VRuRh6 (P4/mmm)
functional: r2SCAN
elastic modulus c11: 519 GPa
elastic modulus c12: 114 GPa
elastic modulus c13: 192 GPa
elastic modulus c33: 431 GPa
elastic modulus c44: 196 GPa
elastic modulus c66: 117 GPa

Ru4Al3P (Pmmm)
functional: r2SCAN
elastic modulus c44: 138 GPa
elastic modulus c55: 124 GPa
elastic modulus c66: 106 GPa

HfNb2N (P4/nmm)
functional: r2SCAN
elastic modulus c11: 285 GPa
elastic modulus c12: 158 GPa
elastic modulus c13: 162 GPa
elastic modulus c33: 320 GPa
elastic modulus c44: 46.7 GPa
elastic modulus c66: 87.1 GPa

CaY2Au3In3 (Amm2)
functional: r2SCAN
elastic modulus c11: 94.4 GPa
elastic modulus c12: 69.3 GPa
elastic modulus c13: 66.6 GPa
elastic modulus c22: 139 GPa
elastic modulus c23: 53.1 GPa
elastic modulus c33: 138 GPa

ZnCN2 (I-42d)
functional: r2SCAN
elastic modulus c11: 80.8 GPa
elastic modulus c12: 51.4 GPa
elastic modulus c13: 97.7 GPa
elastic modulus c33: 253 GPa
elastic modulus c44: 23.8 GPa
elastic modulus c66: 26.9 GPa

LuRuB2 (Pnma)
functional: r2SCAN
elastic modulus c11: 352 GPa
elastic modulus c12: 83.4 GPa
elastic modulus c13: 134 GPa
elastic modulus c22: 414 GPa
elastic modulus c23: 154 GPa
elastic modulus c33: 354 GPa

spinel CdSc2Se4
functional: r2SCAN+rVV10
elastic modulus c11: 82.8 GPa
elastic modulus c12: 58.8 GPa
elastic modulus c44: 30.2 GPa

K2SrNi(NO2)6 (Fm-3)
functional: r2SCAN+U
elastic modulus c11: 84.8 GPa
elastic modulus c12: 14.8 GPa
elastic modulus c44: 12.0 GPa